Task: estimate the r2SCAN meta-GGA result for SnO4Se (space group Ima2) (T = 300 K).
Answer: isochoric heat capacity 2.15 MJ/(m³ K)

Task: estimate the r2SCAN meta-GGA result for kieserite (MgSO4·H2O) (T = 300 K).
Answer: isochoric heat capacity 2.33 MJ/(m³ K)

Q: What does r2SCAN+rVV10 give for C2H13B11KNO (space group C2/m) (T = 300 K)?
A: The isochoric heat capacity is 1.62 MJ/(m³ K).

Q: What does r2SCAN meta-GGA give for Ga5Yb3O12 (space group Ia-3d) (T = 600 K)?
A: The isochoric heat capacity is 3.39 MJ/(m³ K) and the cubic forces at classical thermal displacements percent of harmonic is 21.